Calculated properties

Crystal; Symmetry; System; Functional; Result
Ti2Pd3Pt3; P63/mmc; -; r²SCAN; N(E_F) with SOC 0.23 per eV per atom
AlRhF6; R-3; uniaxial ε_[1-100] = +3%, ε_⊥ = 0; HSE; theoretical energy gap 4.26 eV